Simulation summary

r²SCAN gives Si<sub>9</sub>P<sub>4</sub>S<sub>12</sub> (space group I-43m) a volume of the conventional unit cell of 1174 Å³ and a number of formula units Z of 2.
r²SCAN+U predicts that Ni7SnTa16O48 (space group C2/m) has a volume of the conventional unit cell (144 atoms) of 1640 Å³.
r²SCAN+U+rVV10 predicts that K<sub>2</sub>AgCuF<sub>6</sub> (space group P2<sub>1</sub>/c) has a unit-cell volume (20 atoms) of 287.8 Å³ and a volume per atom of 14.39 Å³.
GGA-PBE gives BaSrCu8 (space group Cmcm) a cell volume of 748.4 Å³ and a number of atoms in the cell of 40.
r²SCAN+rVV10 gives Hg8Cd15NbSe16S8 (space group P1) a cell volume of 1323 Å³ and a number of formula units Z of 1.
r²SCAN predicts that BiFeSiO<sub>5</sub> (space group C2/c) has a cell volume of 379.8 Å³, a number of formula units Z of 4 and a volume per atom of 11.87 Å³.
PET-OMAD-S (machine-learned potential) predicts that Cs<sub>2</sub>AgBiBr<sub>6</sub> (space group Fm-3m) has a unit cell volume (Z = 4) of 1400 Å³ and a volume per atom of 35.00 Å³.
WC gives Sc<sub>2</sub>Se<sub>2</sub>Te (space group Immm) a unit cell volume (Z = 2) of 257.6 Å³ and a volume per atom of 25.76 Å³.